{"formula": "Nd3Mn4Rh9B2", "sg": "P6/mmm, no. 191", "xc": "DFT-r2SCAN", "volume of the conventional unit cell [Å³]": 290.0, "number of atoms in the cell": 18}